First-principles data

tetragonal Pt2TeI2 (I-4m2), temperature: 300, doping: 19; a constant relaxation time in r²SCAN with spin-orbit coupling; n-type Seebeck coefficient S (10¹⁹ cm⁻³, 300 K, CRTA): -250 uV/K; S (p = 10¹⁹ cm⁻³, T = 300 K, constant τ): 465 uV/K